Calculated properties

crystal  symmetry  theory  cell volume V [Å³]  number of formula units Z  volume per atom [Å³]
Ge3 N8 Si3  Imm2  DFT-PBEsol  257.0  2  9.177